Hg1 S1 Sn1 in P3m1, trigonal by r²SCAN + spin-orbit coupling (remark: The undoped crystal's own electrons and holes change the coefficient by 10 μV/K or more up to 10¹⁹ per cm³ at 600 K and up to 10¹⁹ at 900 K, and the second set's often at heavier doping and lower temperature too. Those values, of which some even have their sign reversed, hang on the gap, and on giving electrons and holes the same relaxation time. r2SCAN usually makes a gap too narrow. HSE06 gives these bands a gap of 0.62 eV) => intrinsic conductivity normalised by the relaxation time τ at 300 K 0.0013 ×10¹⁸ per Ω m s, intrinsic conductivity normalised by the relaxation time τ at 600 K 0.21 ×10¹⁸ per Ω m s, intrinsic conductivity normalised by the relaxation time τ at 900 K 1.4 ×10¹⁸ per Ω m s
ordered RbNa$_{0.5}$Li$_{0.5}$Se in Ibam, orthorhombic by r²SCAN+rVV10 => atomic volume 28.2 Å3/atom
Ag1 La1 Se3 Sr1 in Pnma, orthorhombic by r²SCAN+rVV10 => average QTAIM charge of Ag 0.13 e, average QTAIM charge of Sr 1.54 e, average QTAIM charge of La 1.82 e, average QTAIM charge of Se -1.16 e
Al1 Mg1 Pd1 Pt1 in F-43m, cubic by r²SCAN => atomic volume 14.8 Å3/atom
Ag1 Ca1 Sr1 in C2/m, monoclinic by r²SCAN => convex hull distance ΔE$_{hull}$ 49 meV per atom, atomisation energy per atom 2.42 eV/atom, ρ 3.82 g cm⁻³
lanthanum(III) selenide in Pnma, orthorhombic by r²SCAN+rVV10 => C11 119 GPa, C12 41.6 GPa, C13 50.1 GPa, C22 117 GPa, C23 45.4 GPa, C33 84.6 GPa
Cl4 Se1 W1 in P-1, triclinic by PET-OMAD-S+D3(BJ) (machine-learned potential) => wavenumber of the lowest-lying optical phonon at the Brillouin zone centre (negative if imaginary) 45.80 1/cm
Eu2 In1 Tl3 in P3m1, trigonal by r²SCAN => ΔE$_f$ -0.49 eV/atom
Co1 Mn1 Ni4 in Pmmm, orthorhombic by r²SCAN => C11 353 GPa, C12 159 GPa, C13 55.0 GPa, C22 266 GPa, C23 168 GPa, C33 332 GPa
Cu2 Na2 S4 Zr1 in C2/m, monoclinic, Nb$_{\mathrm{Zr}}$ by r²SCAN with HSE06 band edges => unpaired-spin count for q = +1 0.00, unpaired-spin count for q = 0 1
Ba2Au4In3Sn in P-4m2 by r²SCAN => absorption cross section per unit volume of a small sphere in water from 400 to 700 nm 25 μm²/μm³, absorption cross section per unit volume of a small sphere in water from 700 to 1350 nm 4.8 μm²/μm³
Fe5 Ta1 in Cmmm, orthorhombic by r²SCAN => Ta 5d orbital occupancy per atom 4.1, tantalum 5d band centre (filled states only, Fermi level at zero) -3.03 eV, Fe 3d orbital occupancy per atom 6.8, iron 3d band centre (filled states only, Fermi level at zero) -2.35 eV